Task: estimate the HSE12s result for ordered In0.2Ga0.8Sb [R3m].
Answer: volume of the conventional unit cell (hexagonal axes) 902.4 Å³, number of atoms in the cell 30 and volume per atom 30.08 Å³

Q: What does RPBE give for ScPb2BiO6 [P4/mmm]?
A: The volume of the conventional unit cell is 155.5 Å³ and the number of atoms in the cell is 10.

Q: What does mBEEF give for ScPtPdIn [F-43m]?
A: The volume of the conventional unit cell is 277.3 Å³, the number of atoms in the cell is 16 and the volume per atom is 17.33 Å³.

Task: estimate the PBEsol result for MnVSb2O8 [Cmmm].
Answer: volume of the conventional unit cell 265.4 Å³, number of formula units Z 2 and volume per atom 11.06 Å³

Q: What does PBE+U give for Gd2AgC10 [Cmmm]?
A: The volume of the conventional unit cell (Z = 2) is 299.5 Å³ and the volume per atom is 11.52 Å³.

Task: estimate the r2SCAN result for ZnHgSeTe [Pmm2].
Answer: volume of the conventional unit cell 115.5 Å³ and number of atoms in the cell 4

Task: estimate the r2SCAN result for Zn3CoTaN4 [Cmm2].
Answer: volume of the conventional unit cell 225.4 Å³ and number of atoms in the cell 18

Task: estimate the PBE result for antifluorite disodium selenide [Fm-3m].
Answer: volume of the conventional unit cell 321.7 Å³ and number of formula units Z 4